Computed values

rev-vdW-DF2 predicts that Lu2NCl2 in P-3m1 has a cell volume V of 95.05 Å³ and a number of formula units Z of 1. DFT (LDA) gives zinc-blende cadmium(II) selenide a unit cell volume of 215.9 Å³ and a number of atoms in the cell of 8. DFT-PBEsol gives WNb in R3 a volume of the unit cell (hexagonal axes) of 404.8 Å³, a number of formula units Z of 12 and a volume per atom of 16.86 Å³. DFT-PBEsol gives Ag in Fm-3m a unit-cell volume (4 atoms) of 66.64 Å³. DFT-HSE06 predicts that NaSrLaBr6 in P3 has a volume of the conventional unit cell of 265.6 Å³, a number of atoms in the cell of 9 and a volume per atom of 29.51 Å³. DFT-PBE gives Ba2SrSnHf4O12 in I4/mmm a conventional cell volume of 578.4 Å³ and a number of atoms in the cell of 40. DFT-PBEsol predicts that YInGaN3 in Imm2 has a unit cell volume (Z = 2) of 146.4 Å³. DFT-r2SCAN predicts that TaNbCu3Ru3 in P4mm has a unit cell volume (8 atoms) of 111.8 Å³. DFT (LDA) gives LiBi in Pm-3m a volume of the unit cell (2 atoms) of 44.01 Å³. r²SCAN+rVV10 predicts that iron tribromide (FeBr3) in R-3 has a conventional cell volume (hexagonal axes) of 650.6 Å³ and a number of atoms in the cell of 24. DFT-r2SCAN predicts that Be2PCl in Cc has a conventional cell volume (16 atoms) of 291.4 Å³ and a volume per atom of 18.21 Å³. r²SCAN+rVV10 predicts that BaCuSbF in P4/nmm has a cell volume V of 179.1 Å³ and a number of formula units Z of 2. DFT-PBEsol gives YInV2O8 in I-4 a unit cell volume of 270.4 Å³ and a number of formula units Z of 2. r²SCAN+rVV10 gives AgGa4P3Se2 in P1 a cell volume V (20 atoms) of 434.2 Å³ and a volume per atom of 21.71 Å³. DFT-r2SCAN gives Ge5As4 in P21/m a unit-cell volume of 1466 Å³ and a number of formula units Z of 4. r²SCAN+rVV10 gives Ta2WMo2O14 in Pmn21 a cell volume V of 527.1 Å³, a number of formula units Z of 2 and a volume per atom of 13.87 Å³. MACE-MPA-0 (machine-learned potential) gives ScAlInN3 in Cc a unit cell volume (Z = 4) of 325.0 Å³. r²SCAN+U gives Li2CuCo(PO4)2 in P21/m a unit cell volume (28 atoms) of 282.0 Å³. DFT (LDA) gives PbZn2HgSe2Te2 in Cm a unit cell volume of 445.8 Å³ and a number of formula units Z of 2. SevenNet-l3i5 (machine-learned potential) gives LaZrCo2Si2 in P-3m1 a volume of the conventional unit cell (6 atoms) of 106.1 Å³ and a volume per atom of 17.68 Å³. DFT-PBEsol gives ZrNb3 in Cmmm a conventional cell volume of 147.9 Å³ and a number of atoms in the cell of 8. DFT-r2SCAN gives Na2CuF4 in P21/c a cell volume (Z = 2) of 168.1 Å³. PET-OMat-S (machine-learned potential) predicts that B19 WIr in Pmma has a volume of the unit cell of 60.76 Å³, a number of atoms in the cell of 4 and a volume per atom of 15.19 Å³. DFT-r2SCAN gives NbCoB in Pnma a unit cell volume of 130.2 Å³, a number of atoms in the cell of 12 and a volume per atom of 10.85 Å³. DFT-r2SCAN gives KLaI4 in P4/mmm a volume of the conventional unit cell of 261.4 Å³ and a number of formula units Z of 1. DFT (LDA) predicts that ZrTaSe2Te2 in P3m1 has a conventional cell volume of 142.5 Å³ and a number of formula units Z of 1. r²SCAN+rVV10 gives KYThTiO6 in P4/nmm a conventional cell volume (20 atoms) of 277.6 Å³. SevenNet-l3i5 (machine-learned potential) gives orthorhombic nickel monogermanide in Pnma a unit cell volume (8 atoms) of 108.7 Å³. r²SCAN+rVV10 gives C8H6F3NO in P-1 a cell volume V (38 atoms) of 359.9 Å³. DFT-PBEsol predicts that NiFe in Pmmm has a volume of the unit cell (Z = 1) of 21.53 Å³. DFT-PBEsol gives InGaN2 in P3m1 a cell volume V of 214.4 Å³ and a number of formula units Z of 4. DFT-r2SCAN predicts that full-Heusler Ni2NbSn has a conventional cell volume (Z = 4) of 232.5 Å³.